First-principles data

Calculations on LuAl3O6 (space group R3, no. 146) with PBEsol yield a unit cell volume (hexagonal axes, 30 atoms) of 286.6 Å³ and a volume per atom of 9.552 Å³.

Calculations on Ru7Rh2Ni (space group P3m1, no. 156) with MACE-MPA-0 (machine-learned potential) yield a unit cell volume of 136.7 Å³ and a number of formula units Z of 1.

Calculations on Mg4Ta2O9 (space group P63/m) with r2SCAN+D3(BJ)-ATM yield a unit cell volume of 329.4 Å³, a number of atoms in the cell of 30 and a volume per atom of 10.98 Å³.

Calculations on Li2EuCu2 (space group I4/mmm, no. 139) with r2SCAN yield a unit cell volume (Z = 2) of 193.7 Å³.

With PBEsol, we obtain for HfMoNiSi2 (space group I-4m2) a unit cell volume (10 atoms) of 148.0 Å³ and a volume per atom of 14.80 Å³.

Calculations on BeAl2Te4 (space group I-4, no. 82) with HSEsol yield a unit cell volume (Z = 2) of 392.6 Å³.

Calculations on antiperovskite Sc3InN (space group Pm-3m, no. 221) with r2SCAN yield a unit cell volume of 88.35 Å³ and a number of formula units Z of 1.

Calculations on Ca3NbAu4 (space group P4/mmm, no. 123) with PBEsol yield a unit cell volume of 169.3 Å³ and a number of atoms in the cell of 8.